formula & space group & theory & result \\
\hline
hexagonal ZrI$_{2}$ & P6$_{3}$/mmc & r2SCAN+rVV10 & cell volume (Z = 2) 185.0 Å³; volume per atom 30.83 Å³ \\
trigonal KV$_{6}$S$_{8}$ & P$\bar{3}$ & r2SCAN & cell volume 264.9 Å³; number of atoms in the cell 15 \\
rhombohedral Mg$_{2}$Sn$_{3}$O$_{5}$ & R3m & PBE & cell volume (hexagonal axes, Z = 3) 497.3 Å³; volume per atom 16.58 Å³ \\
hexagonal VBr$_{3}$ & P6$_{3}$/mcm & r2SCAN+rVV10 & cell volume 223.2 Å³; number of atoms in the cell 8 \\
monoclinic Cu$_{2}$AlGaTe$_{4}$ & C2 & PBEsol & cell volume 429.9 Å³; number of formula units Z 2; volume per atom 26.87 Å³ \\
monoclinic NiPdF$_{4}$ & P2$_{1}$/c & r2SCAN & cell volume (Z = 2) 148.4 Å³; volume per atom 12.37 Å³ \\
tetragonal Rh$_{3}$Al & I4/mmm & LDA & cell volume (Z = 2) 106.3 Å³; volume per atom 13.29 Å³ \\
simple cubic Ge & Pm$\bar{3}$m & GFN1-xTB (tight binding) & cell volume (1 atom) 19.93 Å³ \\
Cs2NaMnO4 & P21/m & r2SCAN+U & cell volume 305.1 Å³; number of atoms in the cell 16; volume per atom 19.07 Å³ \\
rhombohedral CaPtF & R$\bar{3}$m & r2SCAN & cell volume (hexagonal axes) 338.2 Å³; number of formula units Z 6 \\
orthorhombic Mg$_{2}$NiP$_{2}$ & Cmcm & r2SCAN+rVV10 & cell volume (Z = 4) 329.2 Å³ \\
tetragonal ordered MgSn$_{0.5}$Si$_{0.5}$P$_{2}$ & I$\bar{4}$ & PBEsol & cell volume 363.6 Å³; number of atoms in the cell 16 \\
orthorhombic CaIr$_{2}$In & Pmma & r2SCAN & cell volume 164.6 Å³; number of atoms in the cell 8; volume per atom 20.57 Å³ \\
tetragonal CoCuSn$_{4}$ & P4/mmm & mBEEF & cell volume 121.3 Å³; number of atoms in the cell 6 \\
tetragonal Ag$_{2}$BeSiTe$_{4}$ & I$\bar{4}$ & r2SCAN+rVV10 & cell volume 443.2 Å³; number of formula units Z 2 \\
monoclinic TaNbAsP & Pc & PET-OMat-S (machine-learned potential) & cell volume 135.1 Å³; number of formula units Z 2; volume per atom 16.89 Å³ \\